First-principles data

[DFT-PBEsol] SnCaC₂O₆ (space group R3̄): cell volume V (hexagonal axes) = 390.7 Å³, number of formula units Z = 3
[r2SCAN+rVV10] hexagonal BaCl₂: cell volume V (Z = 3) = 259.0 Å³
[r2SCAN+rVV10] MoNb₂O₈ (space group P2₁/c): cell volume V = 263.8 Å³, number of formula units Z = 2, volume per atom = 11.99 Å³
[MACE-MPA-0 (machine-learned potential)] MoW₂Si₆ (space group Fmmm): cell volume V (Z = 4) = 486.9 Å³, volume per atom = 13.53 Å³